DFT results

r²SCAN predicts that Nb₄InSnC₂ (space group No. 187) has a principal EFG component Vzz at the C site of 0.09 ×10²¹ V/m² and an EFG asymmetry parameter η at the C site of 0.00.

r²SCAN gives Nb₄CuSi (space group No. 124) a principal EFG component Vzz at the Nb site of 5.32 ×10²¹ V/m², an EFG asymmetry parameter η at the Nb site of 0.38, an abs(CQ) for Nb of 41.2 MHz, a highest pure quadrupole resonance frequency of niobium of 6.78 MHz, a principal EFG component Vzz at the Cu site of 0.55 ×10²¹ V/m² and an EFG asymmetry parameter η at the Cu site of 0.00.

r²SCAN predicts that Y₆As₃P₂S (space group No. 12) has a principal EFG component Vzz at the P site of -0.41 ×10²¹ V/m², an EFG asymmetry parameter η at the P site of 0.69, a principal EFG component Vzz at the S site of 0.79 ×10²¹ V/m², an EFG asymmetry parameter η at the S site of 0.82, an abs(CQ) for S of 1.33 MHz and a highest pure quadrupole resonance frequency of sulfur of 0.734 MHz.

r²SCAN predicts that CdGaPS (space group No. 160) has a principal EFG component Vzz at the P site of -2.12 ×10²¹ V/m², an EFG asymmetry parameter η at the P site of 0.00, a principal EFG component Vzz at the S site of 5.74 ×10²¹ V/m², an EFG asymmetry parameter η at the S site of 0.00, an abs(CQ) for S of 9.63 MHz and a highest pure quadrupole resonance frequency of sulfur of 4.82 MHz.

r²SCAN+rVV10 gives C₈H₅NO₈U (space group No. 15) a principal EFG component Vzz at the N site of 1.60 ×10²¹ V/m², an EFG asymmetry parameter η at the N site of 0.46, an abs(CQ) for N of 0.793 MHz, a highest pure quadrupole resonance frequency of nitrogen of 0.687 MHz, a principal EFG component Vzz at the U site of 92.5 ×10²¹ V/m² and an EFG asymmetry parameter η at the U site of 0.08.

r²SCAN+rVV10 predicts that V2Te3Se (space group C2/m) has a principal EFG component Vzz at the Se site of -3.99 ×10²¹ V/m² and an EFG asymmetry parameter η at the Se site of 0.29.

r²SCAN predicts that SrCoSn₃ (space group No. 107) has a principal EFG component Vzz at the Sr site of 1.05 ×10²¹ V/m², an EFG asymmetry parameter η at the Sr site of 0.00, an abs(CQ) for Sr of 7.71 MHz, a highest pure quadrupole resonance frequency of strontium of 1.29 MHz, a principal EFG component Vzz at the Co site of -1.20 ×10²¹ V/m² and an EFG asymmetry parameter η at the Co site of 0.00.

r²SCAN predicts that MgHf₃N (space group No. 63) has a principal EFG component Vzz at the Mg site of 2.08 ×10²¹ V/m², an EFG asymmetry parameter η at the Mg site of 0.12, an abs(CQ) for Mg of 10.0 MHz, a highest pure quadrupole resonance frequency of magnesium of 2.99 MHz, a principal EFG component Vzz at the N site of 0.91 ×10²¹ V/m² and an EFG asymmetry parameter η at the N site of 0.05.

r²SCAN predicts that Li2AcPO (space group Cmcm) has a principal EFG component Vzz at the P site of 2.76 ×10²¹ V/m², an EFG asymmetry parameter η at the P site of 0.64, a principal EFG component Vzz at the O site of -1.58 ×10²¹ V/m², an EFG asymmetry parameter η at the O site of 0.89, an abs(CQ) for O of 0.976 MHz and a highest pure quadrupole resonance frequency of oxygen of 0.263 MHz.

r²SCAN gives Hf₄TaZn₃ (space group No. 123) a principal EFG component Vzz at the Ta site of 19.1 ×10²¹ V/m², an EFG asymmetry parameter η at the Ta site of 0.00, an abs(CQ) for Ta of 1462 MHz and a highest pure quadrupole resonance frequency of tantalum of 313 MHz.

r²SCAN+rVV10 predicts that BaAgVTe₃ (space group No. 11) has a principal EFG component Vzz at the V site of -4.87 ×10²¹ V/m², an EFG asymmetry parameter η at the V site of 0.31, an abs(CQ) for V of 6.13 MHz and a highest pure quadrupole resonance frequency of vanadium of 1.30 MHz.

r²SCAN+rVV10 predicts that Sr₃Y₃MgTe₈ (space group No. 166) has a principal EFG component Vzz at the Sr site of 1.39 ×10²¹ V/m², an EFG asymmetry parameter η at the Sr site of 0.87, an abs(CQ) for Sr of 10.3 MHz, a highest pure quadrupole resonance frequency of strontium of 1.60 MHz, a principal EFG component Vzz at the Y site of 2.28 ×10²¹ V/m² and an EFG asymmetry parameter η at the Y site of 0.17.

r²SCAN gives Hf6RuBi2 (space group P-62m) a principal EFG component Vzz at the Ru site of 18.5 ×10²¹ V/m², an EFG asymmetry parameter η at the Ru site of 0.00, an abs(CQ) for Ru of 206 MHz, a highest pure quadrupole resonance frequency of ruthenium of 61.7 MHz, a principal EFG component Vzz at the Bi site of -5.94 ×10²¹ V/m² and an EFG asymmetry parameter η at the Bi site of 0.00.

r²SCAN gives MgSiO₃ (space group No. 60) a principal EFG component Vzz at the Si site of -4.04 ×10²¹ V/m² and an EFG asymmetry parameter η at the Si site of 0.43.

r²SCAN+rVV10 gives RaBiBS4 (space group C2/m) a principal EFG component Vzz at the B site of 2.80 ×10²¹ V/m², an EFG asymmetry parameter η at the B site of 0.07, an abs(CQ) for B of 2.75 MHz and a highest pure quadrupole resonance frequency of boron of 1.38 MHz.

r²SCAN predicts that SrGaN (space group No. 129) has a principal EFG component Vzz at the Sr site of 5.42 ×10²¹ V/m², an EFG asymmetry parameter η at the Sr site of 0.00, an abs(CQ) for Sr of 40.0 MHz, a highest pure quadrupole resonance frequency of strontium of 6.66 MHz, a principal EFG component Vzz at the Ga site of -20.9 ×10²¹ V/m² and an EFG asymmetry parameter η at the Ga site of 0.00.

r²SCAN+rVV10 predicts that Pa₂PI₂ (space group No. 164) has a principal EFG component Vzz at the P site of 1.03 ×10²¹ V/m², an EFG asymmetry parameter η at the P site of 0.00, a principal EFG component Vzz at the I site of 3.03 ×10²¹ V/m², an EFG asymmetry parameter η at the I site of 0.00, an abs(CQ) for I of 50.4 MHz and a highest pure quadrupole resonance frequency of iodine of 15.1 MHz.

r²SCAN predicts that HfPtCu (space group No. 63) has a principal EFG component Vzz at the Cu site of 6.41 ×10²¹ V/m² and an EFG asymmetry parameter η at the Cu site of 0.14.

r²SCAN+rVV10 predicts that KVS₂ (space group No. 15) has a principal EFG component Vzz at the K site of 0.90 ×10²¹ V/m², an EFG asymmetry parameter η at the K site of 0.10, an abs(CQ) for K of 1.31 MHz and a highest pure quadrupole resonance frequency of potassium of 0.658 MHz.

r²SCAN+U gives PbInNpCl₆ (space group No. 163) a principal EFG component Vzz at the Cl site of -4.94 ×10²¹ V/m², an EFG asymmetry parameter η at the Cl site of 0.49, an abs(CQ) for Cl of 9.77 MHz and a highest pure quadrupole resonance frequency of chlorine of 5.07 MHz.

r²SCAN+rVV10 predicts that RbI₃ (space group No. 62) has a principal EFG component Vzz at the Rb site of -0.82 ×10²¹ V/m², an EFG asymmetry parameter η at the Rb site of 0.16, an abs(CQ) for Rb of 2.66 MHz and a highest pure quadrupole resonance frequency of rubidium of 1.33 MHz.

r²SCAN predicts that Pd₅Ag₂Au₅ (space group No. 12) has a principal EFG component Vzz at the Ag site of 0.50 ×10²¹ V/m² and an EFG asymmetry parameter η at the Ag site of 0.22.

r²SCAN+rVV10 gives C₆H₄Cl₃CsN₂O₃ (space group No. 11) a principal EFG component Vzz at the Cs site of -3.50 ×10²¹ V/m², an EFG asymmetry parameter η at the Cs site of 0.46, an abs(CQ) for Cs of 0.291 MHz and a highest pure quadrupole resonance frequency of cesium of 0.061 MHz.

r²SCAN+rVV10 gives Rb₂LiNbTe₄ (space group No. 70) a principal EFG component Vzz at the Rb site of -2.30 ×10²¹ V/m², an EFG asymmetry parameter η at the Rb site of 0.99, an abs(CQ) for Rb of 7.42 MHz, a highest pure quadrupole resonance frequency of rubidium of 4.28 MHz, a principal EFG component Vzz at the Li site of -0.061 ×10²¹ V/m² and an EFG asymmetry parameter η at the Li site of 0.27.

r²SCAN+rVV10 predicts that K₂USnSe₄ (space group No. 10) has a principal EFG component Vzz at the Sn site of 1.50 ×10²¹ V/m² and an EFG asymmetry parameter η at the Sn site of 0.59.

r²SCAN gives Hf2Zr4Sn3C3 (space group C2/c) a principal EFG component Vzz at the Hf site of 9.29 ×10²¹ V/m², an EFG asymmetry parameter η at the Hf site of 0.02, an abs(CQ) for Hf of 757 MHz and a highest pure quadrupole resonance frequency of hafnium of 162 MHz.

r²SCAN gives Zn4TlP3 (space group R-3m) a principal EFG component Vzz at the Tl site of -6.48 ×10²¹ V/m² and an EFG asymmetry parameter η at the Tl site of 0.00.

r²SCAN predicts that La₂RuIn₃ (space group No. 194) has a principal EFG component Vzz at the La site of 8.63 ×10²¹ V/m², an EFG asymmetry parameter η at the La site of 0.00, an abs(CQ) for La of 43.0 MHz, a highest pure quadrupole resonance frequency of lanthanum of 9.21 MHz, a principal EFG component Vzz at the Ru site of 4.28 ×10²¹ V/m² and an EFG asymmetry parameter η at the Ru site of 0.00.

r²SCAN+rVV10 gives KHgInCl₆ (space group No. 163) a principal EFG component Vzz at the K site of -0.42 ×10²¹ V/m², an EFG asymmetry parameter η at the K site of 0.00, an abs(CQ) for K of 0.609 MHz, a highest pure quadrupole resonance frequency of potassium of 0.304 MHz, a principal EFG component Vzz at the In site of -0.38 ×10²¹ V/m² and an EFG asymmetry parameter η at the In site of 0.00.

r²SCAN predicts that NbVGeC (space group No. 164) has a principal EFG component Vzz at the Nb site of 2.15 ×10²¹ V/m², an EFG asymmetry parameter η at the Nb site of 0.00, an abs(CQ) for Nb of 16.6 MHz, a highest pure quadrupole resonance frequency of niobium of 2.77 MHz, a principal EFG component Vzz at the V site of -0.02 ×10²¹ V/m² and a principal EFG component Vzz at the Ge site of -15.8 ×10²¹ V/m².

r²SCAN predicts that Fe₅NiPt₆ (space group No. 65) has a principal EFG component Vzz at the Ni site of 1.09 ×10²¹ V/m², an EFG asymmetry parameter η at the Ni site of 0.75, an abs(CQ) for Ni of 4.26 MHz and a highest pure quadrupole resonance frequency of nickel of 2.32 MHz.

r²SCAN gives TiWTc (space group No. 63) a principal EFG component Vzz at the Tc site of 2.07 ×10²¹ V/m², an EFG asymmetry parameter η at the Tc site of 0.84, an abs(CQ) for Tc of 6.47 MHz and a highest pure quadrupole resonance frequency of technetium of 1.01 MHz.